First-principles data

| crystal | symmetry | functional | result |
|---|---|---|---|
| Ba2Ti2NF9 | P-1 | r2SCANh | unit cell volume 204.0 Å³; number of atoms in the cell 14; volume per atom 14.57 Å³ |
| Mg8CuAg7Sb8 | F-43m | r2SCAN+rVV10 | unit cell volume 2143 Å³; number of atoms in the cell 96 |
| V3O2 | P4/nmm | r2SCAN | unit cell volume 104.2 Å³; number of atoms in the cell 10; volume per atom 10.42 Å³ |
| TiAg3Te4 | P-43m | MACE-MPA-0 (machine-learned potential) | unit cell volume 279.5 Å³; number of atoms in the cell 8; volume per atom 34.93 Å³ |
| LiPdH2 | R-3m | r2SCAN | unit cell volume (hexagonal axes) 106.2 Å³; number of formula units Z 3 |
| zinc blende aluminum arsenide | - | PBEsol | unit cell volume (8 atoms) 183.7 Å³; volume per atom 22.97 Å³ |
| TiGeO4 | P-421m | r2SCAN | unit cell volume 118.9 Å³; number of formula units Z 2 |
| orthorhombic lanthanum indate | Pnma | r2SCAN | unit cell volume 281.6 Å³; number of atoms in the cell 20; volume per atom 14.08 Å³ |
| BaSrCr4O8 | P-31m | r2SCAN | unit cell volume (14 atoms) 208.7 Å³ |
| MgZn2O3 | C2221 | rigid-ion Morse (force field) | unit cell volume (24 atoms) 283.4 Å³ |
| Sc2Se3 | Pnma | AM05 | unit cell volume (Z = 4) 409.2 Å³ |
| KBiCl6 | R-3m | BEEF-vdW | unit cell volume (hexagonal axes) 859.0 Å³; number of formula units Z 3; volume per atom 35.79 Å³ |
| InS (indium monosulfide) | Cmc21 | HSE06 | unit cell volume (16 atoms) 479.2 Å³ |
| TiTa2O6 | P42/mnm | r2SCAN | unit cell volume 208.6 Å³; number of atoms in the cell 18 |
| Sr2Ir2GaGe | P4mm | PBEsol | unit cell volume 136.2 Å³; number of formula units Z 1 |
| KTe | P63/mmc | PBEsol | unit cell volume (8 atoms) 320.2 Å³; volume per atom 40.03 Å³ |